Simulation summary

When the point defect Ge_Se in Al₂GeSe in I4̄2d (growth conditions most conducive to defect formation) is calculated with r2SCAN with HSE06 band edges (remark: further charges may be stable), the formation energy at the VBM for charge state +2 is 1.47 eV, the formation energy at the VBM for charge state 0 is 1.31 eV, the formation energy at the VBM for charge state -1 is 2.00 eV and the formation energy at the VBM for charge state -2 is 3.08 eV.
When interstitial H in orthorhombic CaTiO3 in Pnma (in the growth that favours it most) is calculated with r2SCAN with HSE06 band edges (remark: By its imaginary polar vibration the perfect crystal would distort at 0 K, and these numbers are for the undistorted form), the formation energy at the VBM for charge state +1 is -1.77 eV, the formation energy at the VBM for charge state 0 is 2.15 eV and the formation energy at the VBM for charge state -1 is 6.78 eV.
We ran r2SCAN+rVV10 with HSE06 band edges on the point defect N_Se in GaZnLa₃Se₇ in P6₃ (Wyckoff position 2b at (1/3, 2/3, 0.21), growth conditions that minimize the defect formation energy) and found that its formation energy at the VBM for charge state 0 is 3.06 eV and its formation energy at the VBM for charge state -1 is 3.09 eV.
When the point defect v_Cd in C₁₂H₁₂CdCl₂N₂O₂ in P1̄ (host decomposition products as atomic reservoirs) is calculated with r2SCAN+rVV10 with HSE06 band edges (remark: further charges may be stable), the formation energy at the VBM for charge state +2 is 2.11 eV, the formation energy at the VBM for charge state +1 is 2.97 eV, the formation energy at the VBM for charge state 0 is 4.03 eV, the formation energy at the VBM for charge state -1 is 6.38 eV and the formation energy at the VBM for charge state -2 is 8.48 eV.
When the point defect Sᵢ in Mg₆Se₅S in C2/m (growth conditions most conducive to defect formation) is calculated with r2SCAN with HSE06 band edges (remark: further charges may be stable), the formation energy at the VBM for charge state 0 is 1.81 eV, the formation energy at the VBM for charge state -1 is 5.44 eV and the formation energy at the VBM for charge state -2 is 8.35 eV.
We ran r2SCAN+rVV10 with HSE06 band edges on the point defect C_Sb in ordered Ga₀.₅Al₀.₅Sb in R3m (Wyckoff position 3a at (0, 0, 0.12), chemical potentials most favourable to the defect) and found that its formation energy at the VBM for charge state 0 is 2.10 eV and its formation energy at the VBM for charge state -1 is 2.13 eV.
We ran r2SCAN with HSE06 band edges on Co on Si's site in Si2(CN2)N2 in Aea2 (in equilibrium with the phases into which the crystal would decompose) (remark: further charges may be stable) and found that its formation energy at the VBM for charge state +1 is 2.24 eV, its formation energy at the VBM for charge state 0 is 2.78 eV, its formation energy at the VBM for charge state -1 is 4.35 eV, its formation energy at the VBM for charge state -2 is 7.57 eV and its formation energy at the VBM for charge state -3 is 13.74 eV.
We ran r2SCAN with HSE06 band edges on the point defect Ge_As in Ga₂SrAs₂ in P2/m (Wyckoff 2m, x = 0.45, y = 0, z = 0.25, optimal growth conditions for forming this defect) and found that its formation energy at the VBM for charge state 0 is 0.44 eV and its formation energy at the VBM for charge state -1 is 0.45 eV.